Calculated properties

We ran r²SCAN+rVV10 on Ta6Co7 (R-3m) and found that its cell volume (hexagonal axes, Z = 3) is 520.6 Å³.